Computed values

yttrium platinum aluminum germanide Y2Pt3Al4Ge (P-4m2, no. 115) by r2SCAN -> Y-4d N(E_F) per eV per Y atom 0.87, Pt-5d N(E_F) per eV per Pt atom 0.23, Al-3p N(E_F) per eV per Al atom 0.43, Ge-4s N(E_F) per eV per Ge atom 0.031, Ge-4p N(E_F) per eV per Ge atom 0.19
SeSn2Te3Zn2 (R3m, no. 160) by PBEsol -> D(E) averaged from about 0.2 eV below to about 0.2 eV above E_F 0.176 states/eV per atom